r2SCAN+rVV10 gives niobium disulfide (NbS₂) [R3̄m, no. 166] an intraband plasma frequency of 4.36 eV, a root-mean-square Fermi velocity of 4.71 ×10⁵ m/s, a ρλ of 13.0 ×10⁻¹⁶ Ω m², a minimum unscreened plasma frequency of 1.32 eV, a max. plasma freq. of 5.26 eV and a ρ_0λ along the best axis of 9.01 ×10⁻¹⁶ Ω m². r2SCAN with HSE06 band edges predicts that interstitial O in TlAlSiO4 [Pnma] has a (+1/+2) double donor level above the valence band of 1.03 eV, a (+1/+2) double donor level below the conduction band of 3.80 eV, a (0/+1) donor level above the valence band of 1.05 eV, a (0/+1) donor level below the conduction band of 3.77 eV, a (-1/0) acceptor level above the valence band of 2.44 eV and a (-1/0) acceptor level below the conduction band of 2.38 eV. DFT (r2SCAN) predicts that FeIr₃ [Cmcm, no. 63] has an electronic density of states near the Fermi level (within about 0.4 eV) of 0.882 states/eV per atom and a largest on-site spin moment of 3.157 μB. r2SCAN+D3(BJ) predicts that Ti3STe5 [P3m1] (+3% biaxial strain in the (0001) plane, other dimensions held) has an electronic density of states near the Fermi level (within about 0.2 eV) of 0.408 states/eV per atom, an E_strain of 14.81 meV atom⁻¹ and a ⟨σ_∥⟩ (tension positive) of 2.967 GPa.